Computed values

In1 Mn1 Na1 S3 [Cmcm] by r2SCAN, by a search for non-collinear orders => net moment with spins free to turn 0.00 μB per formula unit
Ce1 F7 Sn1 [P2₁] by r2SCAN+U => bulk modulus 36 GPa
Al12 Tc1 [Im3̄] by r2SCAN => density 3.35 g/cm³, energy above competing phases -18 meV/atom, cohesive energy 3.97 eV/atom, states at Fermi level 0.21 per eV per atom
cubic KBH₄ [F4̄3m] by HSE06 => calculated band gap 7.47 eV
ordered W₀.₆Mo₀.₄Si₂ [Fmmm] by MACE-MPA-0 (machine-learned potential) => shear modulus (Hill average) 190.5 GPa, Young's modulus (Hill average) 467.1 GPa, Poisson's ratio (Hill average) 0.226, longitudinal speed of sound in a polycrystal 8.014 km/s, transverse speed of sound in a polycrystal 4.767 km/s, elastic Debye temperature 659.5 K
Mo1 Nb2 [P3̄m1] by PBEsol => density 9.368 g/cm³, mean distance to the nearest neighbour 2.764 Å, lattice constant a 4.511 Å, lattice constant c 2.835 Å, mean distance from the Nb site to its 8 nearest neighbours 2.789 Å
LiV4O8 [P1] by HSE06 => largest atomic moment 1.49 μB, magnetisation 0.48 T, lead of parallel spins over the best other order 8 meV per magnetic atom
Cs3 F6 Y1 [I4/mmm] by r2SCAN => electronic permittivity 2.12